Calculated properties

formula, symmetry, method, maximum phonon frequency [cm-1], mean phonon frequency [cm-1], Debye temperature from the mean phonon frequency [K], widest phononic band gap [cm-1], ZPVE [meV/atom], heat capacity per unit mass at constant volume and 298 K [J/(g K)]
LaRhIrO₆, #163, DFT-r2SCAN, 690, 349, 670, 76, 64.9, 0.325